r²SCAN+rVV10 gives ScLiCs2As2 (space group Ibam) a unit-cell volume (Z = 4) of 738.7 Å³ and a volume per atom of 30.78 Å³.

WC gives BaAuGa2Si (space group I4mm) a unit-cell volume (Z = 2) of 214.6 Å³.